* Hg₄Rb₃CsBr₁₂ (#155): r2SCAN+rVV10 electron occupation of the 5p subshell per cesium atom 6.0, mean energy of the filled cesium 5p states measured from the valence band edge -6.78 eV, electron occupation of the 4p subshell per rubidium atom 6.0, mean energy of the filled rubidium 4p states measured from the valence band edge -9.10 eV, electron occupation of the 5d subshell per mercury atom 10, mean energy of the filled mercury 5d states measured from the valence band edge -5.58 eV